DFT results

At the RPBE level, the (0001) surface of TiNb2AlB8 [P6/mmm] shows an adsorption energy of O by RPBE of -1.17 eV.
According to RPBE, a MgCuAs(410) slab [No. 62] has an adsorption energy of O by RPBE of 0.196 eV, an adsorption energy of OOH by RPBE of 3.17 eV and an adsorption energy of O less that of OOH by RPBE of -2.97 eV.
At the RPBE level, La3Au4 [R-3] (remark: −2.75 eV and −2.67 eV on other faces) shows an adsorption energy of O by RPBE of -2.379 eV.